Computed values

At the r2SCAN level, Ca2GeSi2 in C2/m shows an intensity reflection coefficient at 450 nm of 42 %, an intensity reflection coefficient at 550 nm of 39 %, an intensity reflection coefficient at 633 nm of 42 % and an intensity reflection coefficient at 650 nm of 43 %.
According to r2SCAN, NbV5Mo4 in P4/mmm has an intensity reflection coefficient at 450 nm of 56 %, an intensity reflection coefficient at 550 nm of 61 %, an intensity reflection coefficient at 633 nm of 60 % and an intensity reflection coefficient at 650 nm of 60 %.